With r2SCAN, we obtain for a-Zr3Mo (remark: a learned potential made the glass; not converged) an absolute Seebeck coefficient at 300 K of 1.7 uV/K.